First-principles data

At the r²SCAN's bands fitted to HSE06's (without spin-orbit coupling) level, cubic Sn2K2O3 (temperature: 900, bands: hse06, carriers: electrons, doping: 19) shows an electronic gap of the bands employed (HSE06 hybrid functional) of 1.75 eV.